{"compound": "rock-salt CaO", "space_group": "Fm-3m", "method": "PBEsol", "unit cell volume [Å³]": 108.9, "number of atoms in the cell": 8}
{"compound": "Sn₃AsO₄F₃", "space_group": "R3, no. 146", "method": "r2SCAN", "volume of the unit cell (hexagonal axes, Z = 3) [Å³]": 599.8, "volume per atom [Å³]": 18.17}
{"compound": "gamma′-AlNi₃", "space_group": "Pm3̄m, no. 221", "method": "PBEsol", "volume of the conventional unit cell (4 atoms) [Å³]": 43.57, "volume per atom [Å³]": 10.89}
{"compound": "SrMnWO₆", "space_group": "P2₁/m, no. 11", "method": "r2SCAN+U", "unit cell volume [Å³]": 265.1, "number of atoms in the cell": 18}